Calculated properties

tetragonal Sn2In2Ba [I4/mmm, #139]
functional: DFT (r2SCAN)
unscreened plasma frequency: 4.60 eV
rms electron group velocity at E_F: 8.00 ×10⁵ m/s
resistivity–mean free path product (ρλ): 20.1 ×10⁻¹⁶ Ω m²
minimum plasma frequency: 4.50 eV
highest plasma frequency ω_p in any direction: 4.78 eV
product of resistivity and electron mean free path along the most favourable axis: 17.2 ×10⁻¹⁶ Ω m²